Calculated properties

According to r²SCAN+rVV10, thallium actinium neptunium telluride (Tl₃AcNp₂Te₆) [C2/m] has an electric field gradient V_zz at Ac of 5.28 ×10²¹ V/m² and an Ac quadrupolar asymmetry parameter η_Q of 0.22. At the r2SCAN level, BaSiF6 [R-3m] shows an electric field gradient V_zz at F of 10.3 ×10²¹ V/m² and a F quadrupolar asymmetry parameter η_Q of 0.29. According to r2SCAN, scandium telluride (Sc₃Te) [P4/mmm] has an electric field gradient V_zz at Te of 15.1 ×10²¹ V/m² and a Te quadrupolar asymmetry parameter η_Q of 0.00. At the r2SCAN level, barium yttrium silver sulfide (BaYAgS₃) [Cmcm] shows an electric field gradient V_zz at Y of 2.89 ×10²¹ V/m² and an Y quadrupolar asymmetry parameter η_Q of 0.28. At the r²SCAN+U level, FeMoO₄F [C2/c] shows an electric field gradient V_zz at Fe of 2.46 ×10²¹ V/m², a Fe quadrupolar asymmetry parameter η_Q of 0.72, an electric field gradient V_zz at Mo of -3.94 ×10²¹ V/m², a Mo quadrupolar asymmetry parameter η_Q of 0.53, an absolute value of eQV_zz/h at the molybdenum nucleus of 2.10 MHz and a max. NQR freq. (Mo) of 0.600 MHz. According to r2SCAN, Sc2MnZnC [P4/mmm] has an electric field gradient V_zz at C of -0.46 ×10²¹ V/m² and a C quadrupolar asymmetry parameter η_Q of 0.00. At the r2SCAN level, intermetallic SrPdGa [P6₃/mmc] shows an electric field gradient V_zz at Sr of -4.08 ×10²¹ V/m², a Sr quadrupolar asymmetry parameter η_Q of 0.00, an absolute value of eQV_zz/h at the strontium nucleus of 30.1 MHz, a max. NQR freq. (Sr) of 5.02 MHz, an electric field gradient V_zz at Pd of 5.89 ×10²¹ V/m² and a Pd quadrupolar asymmetry parameter η_Q of 0.00. At the r²SCAN+rVV10 level, ordered Ba₀.₅Ca₀.₅S [P4/nmm] shows an electric field gradient V_zz at Ba of 5.67 ×10²¹ V/m², a Ba quadrupolar asymmetry parameter η_Q of 0.00, an absolute value of eQV_zz/h at the barium nucleus of 32.3 MHz, a max. NQR freq. (Ba) of 16.2 MHz, an electric field gradient V_zz at Ca of -2.68 ×10²¹ V/m² and a Ca quadrupolar asymmetry parameter η_Q of 0.00. According to r2SCAN, intermetallic Y₃Ag₄Sn₄ [Immm] has an electric field gradient V_zz at Ag of -3.09 ×10²¹ V/m² and an Ag quadrupolar asymmetry parameter η_Q of 0.32. According to r2SCAN, Ni5Ge [C2/m] has an electric field gradient V_zz at Ge of -1.39 ×10²¹ V/m², a Ge quadrupolar asymmetry parameter η_Q of 0.63, an absolute value of eQV_zz/h at the germanium nucleus of 6.59 MHz and a max. NQR freq. (Ge) of 1.06 MHz. According to r2SCAN, copper gold aluminum selenide (Cu₂AuAlSe₄) [I-42m] has an electric field gradient V_zz at Cu of -0.37 ×10²¹ V/m², a Cu quadrupolar asymmetry parameter η_Q of 0.00, an absolute value of eQV_zz/h at the copper nucleus of 1.96 MHz, a max. NQR freq. (Cu) of 0.982 MHz, an electric field gradient V_zz at Al of -0.56 ×10²¹ V/m² and an Al quadrupolar asymmetry parameter η_Q of 0.00. At the r²SCAN+rVV10 level, C₁₄H₁₃NO₇ [P2₁] shows an electric field gradient V_zz at N of -2.48 ×10²¹ V/m², a N quadrupolar asymmetry parameter η_Q of 0.14, an absolute value of eQV_zz/h at the nitrogen nucleus of 1.23 MHz and a max. NQR freq. (N) of 0.964 MHz. According to r2SCAN, BaYAuS3 [Cmcm] has an electric field gradient V_zz at Ba of -2.83 ×10²¹ V/m², an absolute value of eQV_zz/h at the barium nucleus of 16.2 MHz, a max. NQR freq. (Ba) of 8.13 MHz, an electric field gradient V_zz at Y of 3.07 ×10²¹ V/m² and an Y quadrupolar asymmetry parameter η_Q of 0.14. At the r²SCAN+rVV10 level, rubidium thallium zinc chloride (RbTl₂ZnCl₅) [I4/mcm] shows an electric field gradient V_zz at Rb of -0.111 ×10²¹ V/m², a Rb quadrupolar asymmetry parameter η_Q of 0.00, an absolute value of eQV_zz/h at the rubidium nucleus of 0.357 MHz, a max. NQR freq. (Rb) of 0.179 MHz, an electric field gradient V_zz at Tl of -9.74 ×10²¹ V/m² and a Tl quadrupolar asymmetry parameter η_Q of 0.29. According to r2SCAN, MoCr4 [I4/m] has an electric field gradient V_zz at Mo of -4.13 ×10²¹ V/m², a Mo quadrupolar asymmetry parameter η_Q of 0.00, an absolute value of eQV_zz/h at the molybdenum nucleus of 2.20 MHz, a max. NQR freq. (Mo) of 0.659 MHz, an electric field gradient V_zz at Cr of -1.02 ×10²¹ V/m² and a Cr quadrupolar asymmetry parameter η_Q of 0.47. At the r2SCAN level, bismuth iridium sulfide (BiIrS₂) [R-3m] shows an electric field gradient V_zz at Bi of 54.7 ×10²¹ V/m², a Bi quadrupolar asymmetry parameter η_Q of 0.00, an absolute value of eQV_zz/h at the bismuth nucleus of 558 MHz, a max. NQR freq. (Bi) of 93.1 MHz and a S quadrupolar asymmetry parameter η_Q of 0.00.